Computed values

When the (001) Al3Au2Ca2In surface (Cm) (terminated by a half-occupied layer of Al, with CaAu beneath and, on the other side, terminated by a half-occupied layer of Al, with In beneath) is calculated with DFT (r2SCAN), the mean surface excess energy per unit area is 1.11 J/m² and the isotropic part of the mean tensile surface stress is 0.9 N/m. When the (21-1) LuO3Y surface (C2) (terminated by 3 O, with 3 O and 3 O beneath and, on the other side, terminated by 3 O, with 6 O beneath) is calculated with DFT (r2SCAN), the mean surface excess energy per unit area is 1.11 J/m², the position of filled surface states above the valence band edge is 0.48 eV, the empty surface state depth below E_C is 0.50 eV and the isotropic part of the mean tensile surface stress is 1.0 N/m.